Crystal, Theory, net magnetic moment μ [μB/atom]
NiAs-type IrTe, DFT-r2SCAN, 0.00